First-principles data

When AgPdSnSe4 (space group Imma) is calculated with DFT (r2SCAN), the density of states at the Fermi energy including spin-orbit interaction is 0.34 per eV per atom.
We ran r²SCAN+U on Mn(PO4)(OH) (space group P-1) and found that its mean net atomic charge of Mn from Bader analysis is 2.13 e, its mean net atomic charge of H from Bader analysis is 0.64 e, its mean net atomic charge of P from Bader analysis is 3.89 e and its mean net atomic charge of O from Bader analysis is -1.33 e.
When ScPtAl (space group P-62m) (lattice fixed to that of ScPtGa) is calculated with vdW-DF-cx, the electronic DOS in a window of about ±0.2 eV centered on the Fermi energy is 0.671 states/eV per atom.
We ran r²SCAN+rVV10 on Cs7Fe4S8 (space group Cc) and found that its stiffness matrix element C11 is 34.0 GPa, its stiffness matrix element C12 is 12.2 GPa, its stiffness matrix element C13 is 18.4 GPa, its stiffness matrix element C22 is 47.4 GPa, its stiffness matrix element C23 is 11.0 GPa and its stiffness matrix element C33 is 35.1 GPa.